Q: What does r²SCAN+rVV10 give for Hg3In (space group #21)?
A: The unit-cell volume (Z = 2) is 198.6 Å³.

Task: estimate the PBE result for HfVTi2O8 (space group Cmm2).
Answer: unit-cell volume 265.5 Å³ and number of atoms in the cell 24

Task: estimate the PET-OMat-S (machine-learned potential) result for Cd3HgS7Zn3 (space group #160).
Answer: unit-cell volume (hexagonal axes) 992.6 Å³ and number of atoms in the cell 42

Q: What does LDA give for AuBe5-type Ni5Zr (space group #216)?
A: The unit-cell volume (Z = 4) is 280.4 Å³ and the volume per atom is 11.68 Å³.

Q: What does SCAN+rVV10 give for AlIn2NP2 (space group #119)?
A: The unit-cell volume is 240.7 Å³ and the number of formula units Z is 2.

Task: estimate the r²SCAN+D4 result for NdB (space group R-3m).
Answer: unit-cell volume (hexagonal axes) 227.9 Å³ and number of atoms in the cell 12

Q: What does PBEsol give for AgLaO2 (space group #166)?
A: The unit-cell volume (hexagonal axes, Z = 3) is 226.9 Å³.

Task: estimate the r2SCAN result for B6La3Ru8 (space group #69).
Answer: unit-cell volume 954.0 Å³ and number of formula units Z 4

Q: What does PET-OMat-S (machine-learned potential) give for O4WZr (space group #123)?
A: The unit-cell volume is 65.90 Å³, the number of formula units Z is 1 and the volume per atom is 10.98 Å³.

Q: What does GFN1-xTB (tight binding) give for In4BP5 (space group Cm)?
A: The unit-cell volume is 463.7 Å³, the number of atoms in the cell is 20 and the volume per atom is 23.18 Å³.

Q: What does r2SCAN give for Li2InAl (space group F-43m)?
A: The unit-cell volume is 283.2 Å³ and the number of atoms in the cell is 16.

Task: estimate the r2SCAN result for cubic potassium antimonide.
Answer: unit-cell volume (16 atoms) 605.2 Å³ and volume per atom 37.83 Å³